First-principles data

* neptunium tetraboride (NpB₄) (P4/mbm), (100) face, outermost layer NpB, subsurface B: DFT-r2SCAN Δz of surface B (positive away from the slab center) 0.01 Å, Δz of surface Np (positive away from the slab center) -0.03 Å
* Cu₃Au₁₂Al (P4/mmm): DFT-r2SCAN computed E_g (with SOC) 0.00 eV
* LaFeN₃ (P1̄): DFT-r2SCAN magnetic moment per atom 0.00 μ_B/atom
* YPd₈Cu₄ (I4/mmm): DFT-r2SCAN mean atomic volume 14.9 Å^3/atom